Computed values

1. manganese antimonate [P321, trigonal], element: Cu: the filling of voids (a learned potential's choice of filling) moles of Cu atoms taken up per mole of host formula units 1